DFT results

Calculations on tetragonal Ba6Bi4O in P4/mnc with r2SCAN+rVV10 yield a shear modulus of 19.3 GPa, a Young's modulus of 47.3 GPa, a Poisson ratio of 0.22, a density of 6.50 g/cm³, a hydrostatic bulk modulus of 28.6 GPa and a universal anisotropy index of 0.06.

With DFT (r2SCAN), we obtain for the (01-12) facet of rhombohedral ordered Mg0.5Cd0.5O in R-3m (outermost layer O, subsurface MgCd) an outer atoms move out from slab middle (O) of -0.21 Å.

Calculations on tetragonal RbGeF5 in P4/mmm with DFT (r2SCAN) yield an electron density of states mass of 0.67 m_e, an effective density of conduction states at 300 K of 1.4e+19 per cm³, a distance to the next conduction band of 2.94 eV, a hole mass of 5.0 m_e, a hole density of states mass of 9.7 m_e and an effective density of valence states at 300 K of 7.6e+20 per cm³.

Calculations on BaTi4O9 in Pmmn with r2SCAN+D3 yield an electronic permittivity of 5.22.

Calculations on InGaF4 in C2/c with hybrid DFT (HSE06) yield a theoretical band gap of 3.54 eV.

With WC, we obtain for orthorhombic BaAg2VS4 in I222 a density of states within about 0.4 eV of the Fermi level of 0.314 states/eV per atom, a spin polarisation near the Fermi level of 93.20 % and a largest spin moment on one atom of 1.084 μB.

With r2SCAN+rVV10, we obtain for a film of TaNi3(001) (Pmmn) on WS2(0001) (P63/mmc) (remark: this method failed a lab check: work of separation) a work of separation of 1.17 J/m².

With r2SCAN with HSE06 band edges, we obtain for nitrogen at the silicon position in orthorhombic Ba2AgSi3 in Fddd (site 16f at 0.12 0.47 0.12, in the growth that favours it most) a formation energy with Fermi level at valence band top (charge +1) of 2.18 eV and a formation energy with Fermi level at valence band top (charge 0) of 2.34 eV.

With r2SCAN and r2SCAN+rVV10, we obtain for orthorhombic NbN2F5 in Imm2 (remark: signs depend on the cell's orientation) an ions' part of the Pockels coefficient (r23) of 2.04 pm/V, an ions' part of the Pockels coefficient (r13) of 1.28 pm/V, an ions' part of the Pockels coefficient (r33) of 2.08 pm/V, an ions' part of the Pockels coefficient (r42) of 0.28 pm/V and an ions' part of the Pockels coefficient (r51) of -0.30 pm/V.

Calculations on tetragonal Fr2TlF5 in P4/mmm with r2SCAN shifted to the HSE06 gap yield a refractive index at long wavelengths of 1.52, an electronic permittivity of 2.32, a refractive index at 589 nm of 1.54, a birefringence at long wavelengths of 0.013, a birefringence at 589 nm of 0.014 and a Abbe number of 53.

Calculations on monolayer GaTe on a NiAl(110) electrode with r2SCAN+rVV10 yield a unrelaxed work of separation of 0.518 J/m², a spacing of 2.73 Å, a work function of the contact of 4.88 eV and a change of vacuum level on adding the sheet of -0.882 eV.

With DFT (r2SCAN), we obtain for orthorhombic Ca3Cu9Ga2 in Immm an interband ε2 (0.5 eV) of 87, an interband ε2 (0.75 eV) of 45, an interband ε2 (1 eV) of 31, an interband ε2 (1.25 eV) of 20, an interband ε2 (1.5 eV) of 14 and an interband ε2 (2 eV) of 9.5.